compound & symmetry & theory & result \\
\hline
trigonal Ge2 S1 Se2 Te1 & P3m1 & rVV10 & cell volume V 145.5 Å³; number of atoms in the cell 6 \\
tetragonal Cl1 F4 N1 O1 & I4cm & r2SCAN+rVV10 & unit cell volume (28 atoms) 382.2 Å³; volume per atom 13.65 Å³ \\
monoclinic As1 Ca2 N1 Zn1 & P2$_{1}$/m & r2SCAN meta-GGA & unit cell volume 195.6 Å³; number of atoms in the cell 10 \\
tetragonal Au1 Ni2 Zn1 & P4/mmm & DFT-LDA & volume of the unit cell (4 atoms) 48.97 Å³ \\
orthorhombic O8 Si1 Sn1 Sr4 & F222 & AM05 & unit cell volume 926.3 Å³; number of formula units Z 4 \\
Ti2Si3Ge & C2 & r2SCAN meta-GGA & unit cell volume (12 atoms) 173.4 Å³ \\
cubic Al3 Ga1 N4 & P$\bar{4}$3m & r2SCAN meta-GGA & volume of the unit cell (8 atoms) 85.20 Å³ \\
monoclinic Cl6 H1 Pd1 & C2/m & r2SCAN+D3(BJ) & unit-cell volume 341.2 Å³; number of formula units Z 2; volume per atom 21.32 Å³ \\
monoclinic As3 Cl2 I1 Sr6 & C2/m & DFT (PBEsol) & unit-cell volume 763.2 Å³; number of formula units Z 2; volume per atom 31.80 Å³ \\
tetragonal Ga2 Ir1 La1 Ni1 & P4/nmm & r2SCAN meta-GGA & unit-cell volume (10 atoms) 180.2 Å³ \\
monoclinic Ba4 Ge3 Si1 & Cm & DFT (PBEsol) & unit cell volume (16 atoms) 498.8 Å³ \\
monoclinic Mg1 O7 P2 Sr1 & C2 & AM05 & unit cell volume 271.6 Å³; number of atoms in the cell 22; volume per atom 12.35 Å³ \\